{"compound": "Na2VOF4", "space_group": "C2/c", "method": "r²SCAN+U", "heat capacity per unit mass at constant volume and 298 K [J/(g K)]": 0.879}
{"compound": "Cs2RbF3", "space_group": "I4/mmm", "method": "DFT-r2SCAN", "heat capacity per unit mass at constant volume and 298 K [J/(g K)]": 0.356}
{"compound": "MgHgSeS", "space_group": "R3m", "method": "r²SCAN+rVV10", "heat capacity per unit mass at constant volume and 298 K [J/(g K)]": 0.276}
{"compound": "Ag3CuI4", "space_group": "I-42m", "method": "r²SCAN+rVV10", "heat capacity per unit mass at constant volume and 298 K [J/(g K)]": 0.219}
{"compound": "CaH4C4O6", "space_group": "C2221", "method": "DFT-r2SCAN", "heat capacity per unit mass at constant volume and 298 K [J/(g K)]": 0.920}
{"compound": "TlCdBr3", "space_group": "Pnma", "method": "r²SCAN+rVV10", "heat capacity per unit mass at constant volume and 298 K [J/(g K)]": 0.220}
{"compound": "pseudobrookite Sc2TiO5", "method": "DFT-r2SCAN", "heat capacity per unit mass at constant volume and 298 K [J/(g K)]": 0.683}
{"compound": "ZnCo3O7", "space_group": "R-3", "method": "r²SCAN+U", "heat capacity per unit mass at constant volume and 298 K [J/(g K)]": 0.535}
{"compound": "BaSbF5", "space_group": "Pbcm", "method": "DFT-r2SCAN", "heat capacity per unit mass at constant volume and 298 K [J/(g K)]": 0.438}
{"compound": "CoSnF6", "space_group": "R-3", "method": "r²SCAN+U", "heat capacity per unit mass at constant volume and 298 K [J/(g K)]": 0.570}
{"compound": "Sr2ZnZrS5", "space_group": "Cmc21", "method": "DFT-r2SCAN", "heat capacity per unit mass at constant volume and 298 K [J/(g K)]": 0.422}
{"compound": "Ba2ZnS2F2", "space_group": "P-4m2", "method": "DFT-r2SCAN", "heat capacity per unit mass at constant volume and 298 K [J/(g K)]": 0.368}
{"compound": "cubic BaSnO3", "method": "DFT-r2SCAN", "heat capacity per unit mass at constant volume and 298 K [J/(g K)]": 0.339}
{"compound": "Cs2P2Se6", "space_group": "Immm", "method": "r²SCAN+rVV10", "heat capacity per unit mass at constant volume and 298 K [J/(g K)]": 0.288}
{"compound": "LaLuO3", "space_group": "R-3", "method": "DFT-r2SCAN", "heat capacity per unit mass at constant volume and 298 K [J/(g K)]": 0.291}
{"compound": "Ba2ZrSe2S2", "space_group": "I4/mmm", "method": "r²SCAN+rVV10", "heat capacity per unit mass at constant volume and 298 K [J/(g K)]": 0.282}
{"compound": "RbKTl2O2", "space_group": "Cm", "method": "DFT-r2SCAN", "heat capacity per unit mass at constant volume and 298 K [J/(g K)]": 0.249}
{"compound": "BiTeSe", "space_group": "C2/m", "method": "r²SCAN+rVV10", "heat capacity per unit mass at constant volume and 298 K [J/(g K)]": 0.176}
{"compound": "alpha-Cu(IO3)2", "method": "DFT-r2SCAN", "heat capacity per unit mass at constant volume and 298 K [J/(g K)]": 0.423}
{"compound": "Na2Li2B2O5", "space_group": "Cmcm", "method": "DFT-r2SCAN", "heat capacity per unit mass at constant volume and 298 K [J/(g K)]": 1.11}
{"compound": "K2PrCl5", "space_group": "Pnma", "method": "r²SCAN+rVV10", "heat capacity per unit mass at constant volume and 298 K [J/(g K)]": 0.482}
{"compound": "AlCl3", "space_group": "C2/m", "method": "r²SCAN+rVV10", "heat capacity per unit mass at constant volume and 298 K [J/(g K)]": 0.664}
{"compound": "KNa2P3O9", "space_group": "P-1", "method": "DFT-r2SCAN", "heat capacity per unit mass at constant volume and 298 K [J/(g K)]": 0.787}
{"compound": "BaNd2O4", "space_group": "Pnma", "method": "DFT-r2SCAN", "heat capacity per unit mass at constant volume and 298 K [J/(g K)]": 0.310}